Computed values

According to r²SCAN, HfCo3 (P-4m2) has a mass density of 11.24 g/cc, a cohesive energy per atom of 5.35 eV/atom and a N(E_F) of 0.69 per eV per atom.
According to r2SCAN+rVV10, K2InSb2 (C2/m) has a mass density of 3.66 g/cc, an E_hull (compound itself excluded from the hull) of 62 meV per atom and a cohesive energy per atom of 2.49 eV/atom.
At the r²SCAN level, BaBe2(BO3)2 (C2/c) shows a mass density of 3.75 g/cc, an E_hull (compound itself excluded from the hull) of 79 meV per atom and a cohesive energy per atom of 6.43 eV/atom.
According to r²SCAN, Ti2Bi (I4/mmm) has a mass density of 7.83 g/cc, an E_hull (compound itself excluded from the hull) of -32 meV per atom, a cohesive energy per atom of 4.13 eV/atom and a N(E_F) of 0.50 per eV per atom.
According to r²SCAN, half-Heusler ZrPdPb (F-43m, No. 216) has a mass density of 10.07 g/cc, an E_hull (compound itself excluded from the hull) of -106 meV per atom and a cohesive energy per atom of 4.84 eV/atom.
When ThGe (NaCl type, Fm-3m) is measured, the density is 9.15 g/cm³ (pycnometry). According to r²SCAN, ThGe (Cmcm, No. 63) has a mass density of 9.70 g/cc, a cohesive energy per atom of 5.71 eV/atom and a N(E_F) of 0.395 per eV per atom.
At the r2SCAN+D4 level, LiBiSe2 (R-3m, No. 166) shows a mass density of 6.49 g/cc and an E_hull (compound itself excluded from the hull) of -17 meV per atom.
At the r²SCAN level, Pb2MgTeO6 (R-3, No. 148) shows a mass density of 8.61 g/cc, an E_hull (compound itself excluded from the hull) of 2 meV per atom and a cohesive energy per atom of 4.28 eV/atom.
At the r²SCAN level, NbSBr (R3m, No. 160) shows a mass density of 4.96 g/cc and a cohesive energy per atom of 4.81 eV/atom.
According to r²SCAN, Na6Si2O7 (P1, No. 1) has a mass density of 2.68 g/cc, an E_hull (compound itself excluded from the hull) of 33 meV per atom and a cohesive energy per atom of 4.73 eV/atom.
When NaMnO2 (β, Pmmn) is measured, the density is 4.2 g/cm³. At the PBE level, alpha-NaMnO2 (C2/m) shows a mass density of 4.05 g/cc, an E_hull (compound itself excluded from the hull) of -49 meV per atom and a cohesive energy per atom of 4.53 eV/atom.
According to r2SCAN+D4, C5H8O4Se3 (P1) has a mass density of 2.38 g/cc and an E_hull (compound itself excluded from the hull) of 283 meV per atom.